First-principles data

r2SCAN meta-GGA predicts that NaAl5Ti2O12 (Pbam) has an E above hull of 0.0 meV per atom, a crystal binding energy relative to isolated atoms of 6.36 eV atom⁻¹ and a ρ of 3.64 g/cm3. Experiment gives NaAl5Ti2O12 (Pbam) a density of 3.6 g/cm³ (single crystal, X-ray density, Weissenberg X-ray diffraction).

HSE06 hybrid DFT gives a missing Si atom complexed with a F substitutional on C in 4H-CSi (remark: v_Si can rearrange into a lower defect) an E_bind (positive = bound) for F_{C}²⁺ + V_{Si}⁰ ⇌ (F_{C}–V_{Si})²⁺ of 4.13 eV, an E_bind (positive = bound) for F_{C}⁺ + V_{Si}⁰ ⇌ (F_{C}–V_{Si})⁺ of 4.41 eV, an E_bind (positive = bound) for F_{C}⁺ + V_{Si}⁻ ⇌ (F_{C}–V_{Si})⁰ of 3.98 eV, an E_bind (positive = bound) for F_{C}⁺ + V_{Si}²⁻ ⇌ (F_{C}–V_{Si})⁻ of 4.37 eV, an E_bind (positive = bound) for F_{C}⁺ + V_{Si}³⁻ ⇌ (F_{C}–V_{Si})²⁻ of 4.35 eV and an E_bind (positive = bound) for F_{C}⁰ + V_{Si}³⁻ ⇌ (F_{C}–V_{Si})³⁻ of 4.37 eV.

r2SCAN+U gives BFe₃O₆ (Pnma) (300 K) an a-axis lattice thermal conductivity of 6.1 W m⁻¹ K⁻¹, a lattice contribution to the b-axis thermal conductivity of 7.4 W m⁻¹ K⁻¹ and a κL,c of 7.3 W m⁻¹ K⁻¹.

r2SCAN meta-GGA gives Ce7Pt3 (P63mc) a nearest-neighbour Ce–Pt distance of 2.91 angstrom.

PET-OMAD-S (machine-learned potential) predicts that Al₄As₂GaInSb₄ (Cm) has a bulk modulus of 53 GPa.

r2SCAN meta-GGA gives AsCeNZn (R3̄m) an E above hull of 0.0 meV per atom, a crystal binding energy relative to isolated atoms of 4.42 eV atom⁻¹ and a ρ of 6.72 g/cm3.

r2SCAN meta-GGA gives an interstitial F atom in GaN₃Ti₄ (P6₃/mmc) a binding energy Eb of one inserted F atom of 2.01 eV, a relaxation volume of one F interstitial of 6.2 Å^3 and a change in total cell magnetisation on addition of one fluorine atom of 0.00 μ_B.

r2SCAN meta-GGA gives CLa₂N₂O₄Si (P1̄) a stiffness coefficient c24 of 24.3 GPa, a stiffness coefficient c25 of 14.2 GPa, a stiffness coefficient c26 of 15.5 GPa, a stiffness coefficient c34 of 20.8 GPa, a stiffness coefficient c35 of 12.8 GPa and a stiffness coefficient c36 of -9.2 GPa.